Simulation summary

We ran rVV10 on NbSe2IBr in P-1 and found that its conventional cell volume (Z = 2) is 285.6 Å³. We ran r²SCAN+D3(BJ) on InSbSeTe2 in Cm and found that its conventional cell volume is 298.1 Å³ and its number of formula units Z is 2. When SrCu in Cmcm, orthorhombic is calculated with hybrid DFT (HSE06), the cell volume V is 237.5 Å³ and the number of atoms in the cell is 8. When K2Pt2In in P-3m1, trigonal is calculated with r²SCAN+rVV10, the volume of the conventional unit cell is 132.1 Å³, the number of formula units Z is 1 and the volume per atom is 26.41 Å³.